crystal	symmetry	theory	remark	result	experiment
MnP2S6	C2, No. 5	r2SCAN+rVV10 and HSE06	-	ε_inf 8.61; ionic contribution to the dielectric constant 2.01; refractive index n 2.93; birefringence δ 0.919; sub-bandgap reflectance 0.242; electronic polarizability 32.2 Å³ per formula unit	-
Cu2O3H3Cl	C2/m, No. 12	r2SCAN and HSE06	has imaginary modes	ε_inf 3.29; refractive index n 1.81; birefringence δ 0.034; sub-bandgap reflectance 0.084; electronic polarizability 9.74 Å³ per formula unit; max. polar LO freq. 3531 cm^-1	Cu2O3H3Cl (atacamite, Pnma): refractive index = 1.86 (at 589 nm, single listed value), size of the birefringence = 0.05 (at 589 nm)
MoWTe2S2	P-6m2, No. 187	HSE06	-	ε_inf 13.6; refractive index n 3.68; birefringence δ 1.534; sub-bandgap reflectance 0.328; electronic polarizability 24.9 Å³ per formula unit	-
InP	P42/mnm	r2SCAN and r2SCAN+rVV10	-	ε_inf 8.88; ionic contribution to the dielectric constant 2.60; refractive index n 2.98; birefringence δ 0.029; sub-bandgap reflectance 0.248; electronic polarizability 9.28 Å³ per formula unit	InP (F-43m): electronic permittivity = 9.6 (table mostly at 300 K), refractive index = 3.45 (at 918 nm)
RbEuS2O8	C2/c, No. 15	r2SCAN and HSE06	-	ε_inf 2.61; ionic contribution to the dielectric constant 5.95; refractive index n 1.62; birefringence δ 0.126; sub-bandgap reflectance 0.055; electronic polarizability 14.2 Å³ per formula unit	-
MgSr2P2	Cmc2_1, No. 36	HSEsol	-	ε_inf 6.81; lowest optical phonon frequency at Γ 87 cm^-1; wavenumber of the highest vibrational mode at the Brillouin zone center with TO–LO splitting 379 cm^-1	-
Pb3Li14Rb2O14	Immm, No. 71	HSE06	-	ε_inf 3.32; refractive index n 1.82; birefringence δ 0.063; sub-bandgap reflectance 0.085; electronic polarizability 38.7 Å³ per formula unit	-
Co2P2O7	P2_1/c, No. 14	r2SCAN+U and HSE06	-	ε_inf 3.07; ionic contribution to the dielectric constant 6.13; refractive index n 1.75; birefringence δ 0.030; sub-bandgap reflectance 0.075; electronic polarizability 11.5 Å³ per formula unit	-
Hf2(CN2)F6	P42/mcm	r2SCANh	-	ε_inf 2.71; lowest optical phonon frequency at Γ -18 cm^-1; wavenumber of the highest vibrational mode at the Brillouin zone center with TO–LO splitting 2358 cm^-1	-
SiSe2	P2_1/c, No. 14	r2SCAN and r2SCAN+rVV10	-	ε_inf 5.10; ionic contribution to the dielectric constant 1.18; refractive index n 2.26; birefringence δ 0.182; sub-bandgap reflectance 0.149; electronic polarizability 11.2 Å³ per formula unit	-
MnSc2O4	Fd-3m	HSE06	-	ε_inf 3.83; refractive index n 1.96; birefringence δ 0.000; sub-bandgap reflectance 0.105; electronic polarizability 10.0 Å³ per formula unit	-
LiSbS2	R-3	HSE06	-	ε_inf 6.97; refractive index n 2.64; birefringence δ 0.370; sub-bandgap reflectance 0.203; electronic polarizability 14.1 Å³ per formula unit	-
TlBr	Cmcm	r2SCAN and r2SCAN+rVV10	-	ε_inf 5.37; ionic contribution to the dielectric constant 14.1; refractive index n 2.32; birefringence δ 0.144; sub-bandgap reflectance 0.158; electronic polarizability 9.26 Å³ per formula unit	TlBr (Pm-3m): refractive index = 2.37; TlBr (cubic, Pm-3m): electronic permittivity = 5.34
Ga2SeS2	I4_1md, No. 109	r2SCAN and r2SCAN+rVV10	-	ε_inf 5.10; ionic contribution to the dielectric constant 2.54; refractive index n 2.26; birefringence δ 0.068; sub-bandgap reflectance 0.149; electronic polarizability 16.8 Å³ per formula unit	-
C12H10Br2FeN2O6	P2_1/c, No. 14	r2SCAN+rVV10 and HSE06	-	ε_inf 3.06; ionic contribution to the dielectric constant 1.04; refractive index n 1.75; birefringence δ 0.303; sub-bandgap reflectance 0.074; electronic polarizability 33.9 Å³ per formula unit	-
orthorhombic Mo3Y2O12	Pbcn, No. 60	r2SCAN	-	ε_inf 2.78; ionic contribution to the dielectric constant 4.19; refractive index n 1.67; birefringence δ 0.023; sub-bandgap reflectance 0.063; electronic polarizability 31.6 Å³ per formula unit	Mo3Y2O12 (phase not stated): refractive index = 2.031 (at 589 nm)